Computed values

crystal & space group & case & functional & remark & result \\
\hline
Li$_4$VTe$_3$O$_{12}$ & P2, monoclinic & - & r2SCAN meta-GGA & - & ΔE to next VB (same spin) 0.42 eV \\
CuFeF$_6$ & Fm$\bar{3}$m, cubic & - & r2SCAN+U & - & main component V$_{zz}$ of the EFG tensor at Cu 0.00 ×10²¹ V/m²; main component V$_{zz}$ of the EFG tensor at Fe 0.00 ×10²¹ V/m²; main component V$_{zz}$ of the EFG tensor at F 18.9 ×10²¹ V/m²; EFG asymmetry (F) 0.00 \\
TbUSe4 & C2/m & - & r2SCAN+rVV10 & 4f levels left out & E above hull 72 meV per atom; D$_{calc}$ 6.59 g/cc; net non-4f magnetic moment 0.00 μB per formula unit \\
CoZn$_2$Si & P6$_3$/mmc, hexagonal & - & r2SCAN meta-GGA & - & orbital-resolved DOS at E$_F$ for Co 3d (eV⁻¹ per Co atom) 0.43; orbital-resolved DOS at E$_F$ for Zn 3d (eV⁻¹ per Zn atom) 0.010; orbital-resolved DOS at E$_F$ for Si 3p (eV⁻¹ per Si atom) 0.28 \\
ZrRh5 & Cmmm & - & MACE-MPA-0 (machine-learned potential) & - & lowest ω$_{opt}$(Γ) (< 0 if imaginary) 114.0 cm^-1 \\
SFRO & C2/m, monoclinic & - & r2SCAN+U & - & atomic volume 12.4 Å^3/atom \\
TaICl$_3$ & Immm, orthorhombic & - & r2SCAN+rVV10 & - & shortest Ta–Cl bond length 2.31 Å; shortest Ta–I bond length 2.88 Å \\
PbReF$_6$ & R$\bar{3}$, rhombohedral & - & HSE06 hybrid DFT & - & E$_{form}$ -2.36 eV atom⁻¹ \\
CaInAlS4 & Cmcm & - & r2SCAN meta-GGA & - & square root of the per-axis mean-square displacement (MSD) of Ca at 298 K 0.112 Å; square root of the per-axis mean-square displacement (MSD) of In at 298 K 0.116 Å; square root of the per-axis mean-square displacement (MSD) of Al at 298 K 0.104 Å; square root of the per-axis mean-square displacement (MSD) of S at 298 K 0.121 Å \\
Nb$_{21}$Si$_8$ & P4/mbm, tetragonal & spin polarization neglected & r2SCAN meta-GGA & - & atomic volume 16.8 Å^3/atom \\
SrMg$_2$F$_6$ & P$\bar{3}$1m, trigonal & at T = 300 K & r2SCAN meta-GGA & - & lattice thermal conductivity along the a axis 6.0 W m-1 K-1; phonon thermal conductivity along b 6.0 W m-1 K-1; lattice part of the thermal conductivity along c 4.3 W m-1 K-1 \\
Ca$_2$MgO$_3$ & P$\bar{3}$m1, trigonal & - & r2SCAN meta-GGA & - & rigidity modulus 83.2 GPa; elastic modulus (E) 205 GPa; Poisson's ratio σ 0.23; D$_{calc}$ 3.45 g/cc; bulk modulus B 129 GPa; A^U 0.13 \\
La$_5$In$_4$Sn & P4/mmm, tetragonal & - & r2SCAN meta-GGA & - & occupation n_5p per In atom 1.9; DOS-weighted average of E − E$_F$ over occupied In 5p states -1.47 eV; occupation n_5s per Sn atom 1.3; DOS-weighted average of E − E$_F$ over occupied Sn 5s states -7.08 eV; occupation n_5p per Sn atom 2.7; DOS-weighted average of E − E$_F$ over occupied Sn 5p states -1.73 eV \\
RbThBS4 & P21/m & - & r2SCAN shifted to the HSE06 gap & - & 589 nm index of refraction with vibration direction nearly normal to (001) 2.29; refractive index n along [010] at λ = 589 nm 2.39; refractive index at 589 nm in a direction 4° from the a axis 2.45 \\
Ag$_5$ZnAl$_2$ & Pbam, orthorhombic & - & r2SCAN meta-GGA & - & plasma energy 7.08 eV; root mean square (RMS) electron velocity on the Fermi surface 12.1 ×10⁵ m/s; electrical resistivity times electron MFP 12.3 ×10⁻¹⁶ Ω m²; ω$_p$,min 6.39 eV; maximum Drude plasma frequency 7.40 eV; resistivity scaling figure of merit ρλ for the best axis 11.4 ×10⁻¹⁶ Ω m² \\
Ag2Zn7Al2 & C2/m & - & r2SCAN meta-GGA & - & imaginary part of the interband dielectric function at 3 eV 13; imaginary part of the interband dielectric function at 5 eV 2.4 \\
AgAuCl4 & C2/c & - & r2SCAN+rVV10 & - & largest phonon frequency in the Brillouin zone 351 cm^-1; highest zone-centre LO frequency 351 cm^-1; average phonon frequency 155 cm^-1; Debye temperature Θ$_D$ based on the mean phonon frequency ⟨ω⟩ 297 K; width of the widest forbidden frequency range between phonon bands 97 cm^-1; vibrational energy at 0 K 28.8 meV per atom \\
Sc4As3Se & Cmmm & - & r2SCAN meta-GGA & - & imaginary part of the interband dielectric function at 0.5 eV 2.1; imaginary part of the interband dielectric function at 0.75 eV 1.0; imaginary part of the interband dielectric function at 1 eV 2.9; imaginary part of the interband dielectric function at 1.25 eV 5.9; imaginary part of the interband dielectric function at 1.5 eV 7.5; imaginary part of the interband dielectric function at 2 eV 8.7 \\
P63/mmc Nd(0001) on I41/a BaMoO4(101) & - & - & r2SCAN+rVV10 with HSE06 band edges & this method failed a lab check: a barrier's change between two metals on one substrate; 4f levels left out & E$_c$ − E$_F$ at the interface 0.54 eV; E$_F$ − E$_v$ at the interface 4.98 eV \\
NbNi$_5$ & Cmmm, orthorhombic & - & MGGAC & - & density of states N(E) averaged over approximately E$_F$ ± 0.2 eV 0.822 states/eV per atom \\
NaAgPbBr$_4$ & Imma, orthorhombic & - & r2SCAN shifted to the HSE06 gap + spin-orbit coupling & - & long-wavelength index of refraction 2.04; optical permittivity ε$_{opt}$ 4.15; n(589 nm) 2.14; zero-frequency electronic birefringence Δn(0) 0.039; optical birefringence at 589 nm 0.040; V-number 13 \\
ZrPd14Au & P4/mmm & neutral O interstitial, 32-atom cell, from the pure elements & r2SCAN meta-GGA & - & E$_f$ 0.11 eV \\
amorphous (ZnO)$_{0.701}$(Ga$_2$O$_3$)$_{0.299}$ & - & - & r2SCAN with HSE06's shift & a learned potential made the glass & n at 633 nm 1.945 \\
amorphous Si$_{40}$N$_{40}$O$_{20}$ (at.%) & - & interstitial Li atom (Li$_{\mathrm{i}}$), averaged over sites, E$_F$ = E$_{VBM}$, μ_Li from bcc Li & r2SCAN meta-GGA & the same calculation in HSE06 failed its lab check in oxides; a learned potential made the glass & defect formation enthalpy in charge state +1 -2.85 eV; defect formation enthalpy in charge state 0 0.01 eV \\